Cs2PdCl4 (cesium tetrachloropalladate(II)) in P4/mmm was studied in r²SCAN+rVV10 shifted to the HSE06 gap, where its long-wavelength refractive index equals 1.68, its optical permittivity ε_opt equals 2.83, its real part of the complex refractive index at 589 nm equals 1.72, its birefringence Δn at long wavelengths equals 0.149, its birefringence at 589 nm equals 0.173 and its Vd equals 28. Experiment gives Cs2PdCl4 (phase not stated) a refractive index of 1.716 (middle principal value).
C7H10I2N2OSe in P-1 was studied in r²SCAN+rVV10 shifted to the HSE06 gap, where its long-wavelength refractive index equals 2.04, its optical permittivity ε_opt equals 4.17, its real part of the complex refractive index at 589 nm equals 2.21, its birefringence Δn at long wavelengths equals 0.848, its birefringence at 589 nm equals 1.134 and its absorption threshold for vertical transitions at α = 1 μm⁻¹ equals 3.09 eV.
Cs2CaPuO6 in Fm-3m was studied in r²SCAN shifted to the HSE06 gap + spin-orbit coupling, where its long-wavelength refractive index equals 2.12, its optical permittivity ε_opt equals 4.48, its real part of the complex refractive index at 589 nm equals 2.24, its absorption threshold for vertical transitions at α = 1 μm⁻¹ equals 2.03 eV, its theoretical absorption onset energy minus bandgap equals 0.00 eV and its absorption threshold for vertical transitions at α = 10 μm⁻¹ equals 3.72 eV.
NaCaCeBr6 (sodium calcium cerium bromide) in P-31c was studied in r²SCAN+U shifted to the HSE06 gap, where its long-wavelength refractive index equals 1.67, its optical permittivity ε_opt equals 2.77, its real part of the complex refractive index at 589 nm equals 1.69, its birefringence Δn at long wavelengths equals 0.021, its birefringence at 589 nm equals 0.022 and its Vd equals 49.